Computed values

Crystal; Symmetry; Functional; Remark; Bulk over shear modulus; Longitudinal sound speed [km/s]; Transverse sound speed [km/s]; Mean sound speed [km/s]; Debye temperature [K]; Minimum lattice thermal conductivity [W/(m K)]
(UO₂)₂(C₂O₄)(OH)₂·2H₂O; P1̄; r²SCAN+rVV10; -; 1.86; 3.43; 1.92; 2.14; 283; 0.80
C₂H₄CuN₈O₂; P1̄; r²SCAN+rVV10; -; 2.49; 4.96; 2.53; 2.84; 400; 1.3
Sr2Zn2Sb2O; P63/mmc; DFT (r2SCAN); -; 1.59; 4.27; 2.50; 2.77; 285; 0.62
Cu₄Y₃Ge₂; P6̄2m; DFT (r2SCAN); metallic, and in good metals electrons carry most of the heat; 1.94; 4.90; 2.71; 3.02; 341; 0.83
SnRh; Pnma; DFT (r2SCAN); metallic, and in good metals electrons carry most of the heat; 2.67; 4.46; 2.23; 2.50; 280; 0.70
Zn₄CsAs₃; P4/mmm; DFT (r2SCAN); -; 1.62; 3.56; 2.07; 2.30; 240; 0.53
GaY₄S₂; Cmcm; DFT (r2SCAN); metallic, and in good metals electrons carry most of the heat; 1.91; 5.24; 2.91; 3.24; 334; 0.74
SnNa₆I₈; Fm3̄m; r²SCAN+rVV10; -; 1.72; 2.69; 1.54; 1.71; 156; 0.30
Sn₂ZnBa₂; C2/m; DFT (r2SCAN); metallic, and in good metals electrons carry most of the heat; 1.48; 3.36; 2.00; 2.22; 205; 0.40
TbPo; Fm3̄m; r²SCAN+rVV10; metallic, and in good metals electrons carry most of the heat; 3.71; 2.94; 1.31; 1.48; 140; 0.31
C₁₄H₁₁DyN₂O₁₁; P1̄; r²SCAN+rVV10; -; 2.02; 4.49; 2.45; 2.74; 383; 1.2
Na₅SiP₃; P2₁/c; DFT (r2SCAN); -; 1.77; 5.30; 3.01; 3.34; 362; 0.83